DFT results

- silicon ditelluride(101) surface (I-42d): DFT-r2SCAN (remark: may be polar) surface energy 0.5 J/m²
- Al1 Au2 Pd8(100) surface (C2/m): DFT-r2SCAN work function 5.0 eV
- Ca7 N2 Sn3 (Cmmm): DFT-r2SCAN permittivity at 633 nm (ε1) 11, permittivity at 633 nm (ε2) 10
- rhombohedral NaHoS2(10-14)/tetragonal SnO2(100) heterojunction: r2SCAN+rVV10 with HSE06 band edges (remark: 4f levels left out) valence offset (film less substrate) 2.53 eV, conduction offset (film less substrate) 2.78 eV
- Cu1 Gd1 O8 W2 (P-1): DFT-r2SCAN log moment slope with log volume 0.01, hydrostatic bulk modulus 117 GPa
- Cd2 Se3 Zn1 (Imm2), iron-on-zinc substitution, defect formation energy minimized over growth conditions: r2SCAN+rVV10 with HSE06 band edges formation energy with Fermi level in mid gap 0.36 eV
- amorphous Ca50Si50 oxide: r2SCAN with HSE06's shift (remark: a learned potential made the glass) calculated Tauc gap 6.249 eV, refractive index at 633 nm 1.640
- diamond-cubic germanium, migration of the zinc interstitial, doubly positive: DFT-HSE06 migration barrier (in all three dimensions) 0.25 eV
- Al2 Co3 In1 Ir3 Sc3 (Imm2): DFT-HSE06 formation energy -0.7 eV per atom
- ordered zinc blende SiGe, migration of the zinc interstitial, doubly positive: RPA+ on HSE06's orbitals migration barrier (in all three dimensions) 0.35 eV
- Ca2TiVO6 (C2/m): r2SCAN+U bulk modulus 190 GPa
- Al1 F6 Rh1 (R-3): DFT-r2SCAN energy above hull 40 meV/atom, cohesive energy 4.59 eV/atom, density 4.56 g/cm³
- tetraindium triselenide (Pnnm): HSE06 with spin–orbit coupling undoped conductivity over relaxation time (300 K) 1.3e-05 ×10¹⁸ per Ω m s, undoped conductivity over relaxation time (600 K) 0.0099 ×10¹⁸ per Ω m s, undoped conductivity over relaxation time (900 K) 0.12 ×10¹⁸ per Ω m s
- Ga1 La1 Nb1 (P4/nmm): DFT-r2SCAN permittivity at 633 nm (ε1) 4.5, permittivity at 633 nm (ε2) 20
- K1 O10 V4 (Cmcm): r2SCAN+rVV10 cohesive energy 5.86 eV per atom
- H-terminated diamond(110)/Mg interface: DFT-r2SCAN interface energy -0.16 J/m²
- Cl6 Hg2 Tl1 U1 (Fm-3m): r2SCAN+U energy above hull 147 meV/atom, density 4.72 g/cm³
- Be2 F8 Na2 Sr1 (R-3m): DFT-r2SCAN mean Bader basin volume (Na) 8.5 Å³, mean Bader basin volume (Sr) 16.0 Å³, mean Bader basin volume (Be) 1.3 Å³, mean Bader basin volume (F) 14.1 Å³
- iodine monochloride (Cmcm): r2SCAN+D3(BJ) lowest optical phonon at the zone centre (negative if imaginary) 54.43 cm⁻¹
- Ag2 Cd1 S2 Se2 Si1 (C2), hydrogen interstitial: DFT-HSE06 transition level above valence band (+1/-1) 1.35 eV, transition level below conduction band (+1/-1) 0.37 eV
- Cu2 Ni2 Ti1 (Immm): DFT-r2SCAN absorption of a small sphere in water (400 to 700 nm) 11 μm²/μm³, absorption of a small sphere in water (700 to 1350 nm) 5.1 μm²/μm³
- B1 Co1 W1 (Pnma): DFT-r2SCAN formation energy -0.4 eV per atom
- Mg2AgGa2 (C2/m): DFT-r2SCAN field gradient Vzz (Ag) 7.09 ×10²¹ V/m², field gradient's asymmetry (Ag) 0.28
- Sn2 Te6 Ti1 (C2/m): optPBE-vdW calculated band gap 0.0 eV